cadmium silicon diphosphide chalcopyrite by evGW0@r²SCAN → calculated bandgap 1.94 eV [observed: band gap 2.2 eV (chalcopyrite, 298 K)]
Sr5In2Bi6 [Pbam] by r²SCAN+rVV10 → electronic density of states at the Fermi level N(E_F) 0.019 per eV per atom
Tb2Mo3Si4 [P21/c] by DFT-r2SCAN → ε_2 at 3 eV excluding the intraband (Drude) term 16, ε_2 at 5 eV excluding the intraband (Drude) term 10
Ba2BN2H [R-3m] by PET-MAD-S 1.6 (machine-learned potential) → elastic tensor component C44 5.20 GPa, polycrystalline Poisson's ratio ν (Hill average) 0.357, v_L (polycrystal) 3.345 km/s, isotropic aggregate V_S 1.577 km/s, Θ_D (elastic) 189.5 K
Ca5RhPd4 [P4/mmm] by DFT-r2SCAN → ε_2 at 3 eV excluding the intraband (Drude) term 4.8, ε_2 at 5 eV excluding the intraband (Drude) term 4.0
Rh3AgCu4 [P2/m] by DFT-PBEsol → V/N 12.9 Å^3/atom
Mg3ZnS4 [P-43m], Li on Mg's site by r²SCAN, against HSE06's band edges → ionization energy of the deepest defect level, measured from the nearer band edge 1.13 eV, acceptor energy level E_A measured from the top of the valence band 1.13 eV
YbSi2O2N2 [P1] by r²SCAN shifted to the HSE06 gap → zero-frequency electronic refractive index 1.93, ε_∞ 3.73, optical constant n at 589 nm 2.03, Δn (long-wavelength limit) 0.063, optical anisotropy Δn (589 nm) 0.110, absorption threshold for vertical transitions at α = 1 μm⁻¹ 2.34 eV
P4/mmm TaRu(110) on I-42d AgGaS2(110) by r²SCAN+rVV10 → minimum interfacial distance 2.31 Å, interface dipole 0.0968 eV
CaCeAs2 [R-3m] by r²SCAN+rVV10 → average net Bader charge per Ca atom 1.44 e, average net Bader charge per Ce atom 1.66 e, average net Bader charge per As atom -1.55 e
WRu7 [P-6m2] by DFT-r2SCAN → V/N 13.8 Å^3/atom
Nb2Rh2B3 [Pca21] by DFT-r2SCAN → magnetic moment per atom 0.00 μB per atom
Y2PtCu [P21/m] by DFT-r2SCAN → formation energy from the elements -0.84 eV per atom
BiIn2Sb3Te9 [Cm], 2D form, 1L by rVV10 → cleavage energy 0.44 J/m²
CoNi4Cu3 [Cmm2] by PET-OMat-S (machine-learned potential) → Voigt–Reuss–Hill shear modulus 75.46 GPa, modulus of elasticity (Hill average) 198.6 GPa, polycrystalline Poisson's ratio ν (Hill average) 0.316, v_L (polycrystal) 5.566 km/s, isotropic aggregate V_S 2.888 km/s, Θ_D (elastic) 431.3 K
scheelite-type lutetium vanadate, -1% isotropic strain within the (110) plane by DFT-PBEsol → strain energy 1.552 meV atom⁻¹, mean biaxial stress (tension positive) -2.187 GPa